## BiSbTe3 in P2/m, monoclinic, Sn incorporated on the Bi sublattice, under the most favorable growth conditions for the defect
r2SCAN+rVV10 with HSE06 band edges results
formation energy with Fermi level in mid gap: -0.04 eV